We ran r²SCAN on Al2F2O8P2Sr in P212121, no. 19 and found that its largest longitudinal e is 0.33 C/m², its largest longitudinal d is 3.8 pC/N, its largest shear d is 19.4 pC/N, its size of hydrostatic d is 0.0 pC/N, its largest longitudinal g is 51.9 mV m/N and its largest thickness coupling k2 is 0.6 %.
We ran r²SCAN+U and HSE06 on MnO6SrTe in P312, no. 149 and found that its largest longitudinal e is 0.29 C/m², its largest longitudinal d is 2.5 pC/N, its largest shear d is 5.5 pC/N, its size of hydrostatic d is 0.0 pC/N, its largest longitudinal g is 23.9 mV m/N and its largest thickness coupling k2 is 0.3 %.
We ran r²SCAN+rVV10 and r²SCAN on AsAuBaSr in F-43m, no. 216 and found that its largest longitudinal e is 0.12 C/m², its largest longitudinal d is 3.0 pC/N, its largest shear d is 5.2 pC/N, its size of hydrostatic d is 0.0 pC/N, its largest longitudinal g is 11.1 mV m/N and its largest thickness coupling k2 is 0.1 %.
We ran r²SCAN on ScSnF7 in P21 and found that its largest longitudinal e is 0.37 C/m² and its largest clamped film e31f is 0.40 C/m².
We ran r²SCAN on Cu3NbSe3Te in R3m, no. 160 and found that its largest longitudinal e is 0.16 C/m², its largest longitudinal d is 3.3 pC/N, its largest shear d is 5.5 pC/N, its size of hydrostatic d is 1.6 pC/N, its largest longitudinal g is 48.1 mV m/N and its largest thickness coupling k2 is 0.5 %.
We ran r²SCAN+rVV10 and r²SCAN on Ca2MgSb2 in Cmc21, no. 36 and found that its largest longitudinal e is 0.93 C/m², its largest longitudinal d is 48.0 pC/N, its largest shear d is 54.6 pC/N, its size of hydrostatic d is 22.4 pC/N, its largest longitudinal g is 215 mV m/N and its largest thickness coupling k2 is 13.7 %.
We ran r²SCAN+rVV10 and r²SCAN on InGa2Sb3 in Cc and found that its largest longitudinal e is 0.24 C/m², its largest longitudinal d is 3.2 pC/N, its largest shear d is 5.5 pC/N, its size of hydrostatic d is 0.0 pC/N, its largest longitudinal g is 20.6 mV m/N and its largest thickness coupling k2 is 0.4 %.
When bismuth oxide in P-421c, no. 114 is calculated with r²SCAN, the largest longitudinal e is 0.45 C/m², the largest longitudinal d is 7.4 pC/N, the largest shear d is 15.2 pC/N, the size of hydrostatic d is 0.0 pC/N, the largest longitudinal g is 25.1 mV m/N and the largest thickness coupling k2 is 0.9 %.
We ran r²SCAN on Ga2GeS in I-42d and found that its largest longitudinal e is 0.51 C/m², its largest longitudinal d is 5.1 pC/N, its largest shear d is 9.5 pC/N, its size of hydrostatic d is 0.0 pC/N, its largest longitudinal g is 36.4 mV m/N and its largest thickness coupling k2 is 1.4 %.
We ran r²SCAN+U and HSE06 on Bi2CuMnO6 in C2, no. 5 and found that its largest longitudinal e is 4.73 C/m², its largest longitudinal d is 28.6 pC/N, its largest shear d is 74.7 pC/N, its size of hydrostatic d is 11.4 pC/N, its largest longitudinal g is 52.7 mV m/N and its largest thickness coupling k2 is 21.8 %.
When yttrium molybdate in Pba2, no. 32 is calculated with r²SCAN, the largest longitudinal e is 0.17 C/m², the largest longitudinal d is 2.6 pC/N, the largest shear d is 5.8 pC/N, the size of hydrostatic d is 1.3 pC/N, the largest longitudinal g is 34.4 mV m/N and the largest thickness coupling k2 is 0.5 %.
When defect chalcopyrite Al2CdTe4 is calculated with r²SCAN+rVV10 and r²SCAN, the largest longitudinal e is 0.15 C/m², the largest longitudinal d is 2.9 pC/N, the largest shear d is 5.3 pC/N, the size of hydrostatic d is 0.0 pC/N, the largest longitudinal g is 33.9 mV m/N and the largest thickness coupling k2 is 0.4 %.